[r2SCAN] SrHBr (P4/nmm): heat of formation = -1.6 eV per atom
[r2SCAN+rVV10] a-Si₂₁B₃₅C₄₄ (at.%, 2.629 g/cm3) (remark: a learned potential made the glass): Young's modulus = 294.348 GPa, bond length (mean) = 1.744 Å, ΔE_form = 0.170 eV per atom, p = -3.052 GPa
[r2SCAN+rVV10] tetragonal SrMnSb₂ (P4/nmm), (102) surface plane, terminated by MnSb over Sr: specific surface energy = 0.7 J/m2
[Boltzmann equation in r2SCAN, with Si's mass set to 72.6] rhombohedral GaSiCN (R3m), temperature: 300, mass of: Si, mass: 72.6: directionally averaged κL at room temperature from the r2SCAN phonon BTE with one element's mass altered = 190.21 W/m-K, r2SCAN Boltzmann-transport lattice thermal conductivity κl along the best-conducting direction at room temperature after mass substitution on one element = 199.35 W/m-K, κ_lat along the lowest-conductivity axis (T = 300 K, BTE, r²SCAN, mass of one atomic species changed) = 171.95 W/m-K, r2SCAN-BTE phonon thermal conductivity anisotropy factor (highest/lowest direction) at room temperature after changing the atomic mass of one element = 1.16, direction-averaged κL at room temperature without isotope scattering (r2SCAN phonon BTE, modified atomic mass for one element) = 254.79 W/m-K, mean relative phonon linewidth at room temperature (BTE, r2SCAN, one element's mass changed) = 0.20 %